Compound  Functional  Remark  Result
tungsten/a-Al₂O₃ interface  r²SCAN with HSE06 band edges  a learned potential made the glass; doubtful  hole Schottky barrier 4.344 eV
Mn3Fe on amorphous HfO2  r²SCAN with HSE06 band edges  a learned potential made the glass; doubtful  hole Schottky barrier 3.842 eV
CoMo/a-ZrO₂ interface  r²SCAN with HSE06 band edges  a learned potential made the glass; doubtful  hole Schottky barrier 3.785 eV
film of a-Hf₀.₇Ge₀.₃O₂ on gallium nitride  r²SCAN with hybrid band edges  a learned potential made the glass  hole barrier height 1.042 eV
Zn₃Sb/a-Al₂O₃ interface  r²SCAN with HSE06 band edges  a learned potential made the glass; doubtful  hole Schottky barrier 4.477 eV
film of a-Ge₀.₈Ba₀.₂O₁.₈ on gallium nitride  r²SCAN with hybrid band edges  a learned potential made the glass  hole barrier height 1.66 eV
AlCo/a-SiO₂ interface  r²SCAN with HSE06 band edges  a learned potential made the glass; doubtful  hole Schottky barrier 5.14 eV
amorphous Be0.7B0.3O0.84N0.21 on GaN  r²SCAN with hybrid band edges  a learned potential made the glass  hole barrier height 0.688 eV
largely disordered ReZr/a-HfO₂ interface, with 4.5 interfacial O atoms per nm²  r²SCAN with HSE06 band edges  a learned potential made the glass; doubtful  hole Schottky barrier 4.169 eV
film of a-Hf₀.₆Ga₀.₄O₁.₁N₀.₄₇ on 4H-SiC  r²SCAN with hybrid band edges  a learned potential made the glass  hole barrier height 0.991 eV
film of a-Ta₀.₉Zn₀.₁O₂.₃₅ on 4H-SiC  r²SCAN with hybrid band edges  a learned potential made the glass  hole barrier height 2.098 eV
bismuth selenide monolayer/1T-TaS₂ interface  r²SCAN+rVV10 with HSE06 band edges  this method failed a lab check: a barrier's change between two contacts, against spectra  hole Schottky barrier 1.151 eV
crystalline Mo3Ru on amorphous ZrO2 with 4.5 O/nm² between them  r²SCAN with HSE06 band edges  a learned potential made the glass; doubtful  hole Schottky barrier 3.407 eV
RuY/a-Al₂O₃ interface  r²SCAN with HSE06 band edges  a learned potential made the glass; doubtful  hole Schottky barrier 5.071 eV
crystalline MoTa/a-ZrO₂ interface, with 7 interfacial O atoms per nm²  r²SCAN with HSE06 band edges  a learned potential made the glass; doubtful  hole Schottky barrier 3.649 eV
Nb₃Pt/a-SiO₂ interface  r²SCAN with HSE06 band edges  a learned potential made the glass; doubtful  hole Schottky barrier 5.11 eV
film of a-Al₀.₅Hf₀.₅O₁.₅N₀.₁₇ on gallium nitride  r²SCAN with hybrid band edges  a learned potential made the glass  hole barrier height 0.468 eV
largely disordered Hf3Pt on amorphous ZrO2 with 2 O/nm² between them  r²SCAN with HSE06 band edges  a learned potential made the glass; doubtful  hole Schottky barrier 4.303 eV
amorphous Ti0.9Ta0.1O2.05 on monolayer MoSe2  r²SCAN with hybrid band edges  a learned potential made the glass; this method failed its lab check  hole barrier height 2.803 eV
crystalline IrMo on amorphous HfO2 with 2 O/nm² between them  r²SCAN with HSE06 band edges  a learned potential made the glass; doubtful  hole Schottky barrier 3.331 eV